First-principles data

rhombohedral Co17Y2 by DFT-PBE → magnetic moment 25.70 μB/formula unit
BaSrZr2O6 in Cmmm by DFT (r2SCAN) → magnetic moment 0.00 μB/formula unit
Ir3La2Si3 in I-4m2 by DFT-PBE → magnetic moment 0.00 μB/formula unit
In3CuSm2 in Pmm2 by DFT (r2SCAN) (remark: 4f moments left out) → magnetic moment 0.00 μB/formula unit
Pt2Fe in I4/mmm by DFT (r2SCAN) → magnetic moment 3.88 μB/formula unit
Zn2HgTe3 in Cc by hybrid DFT (HSE06) → magnetic moment 0.00 μB/formula unit
Rh2SiAs in Pmn21 by DFT (r2SCAN) → magnetic moment 0.00 μB/formula unit
Mg2ThSi2 in P4/mmm by DFT (r2SCAN) → magnetic moment 0.00 μB/formula unit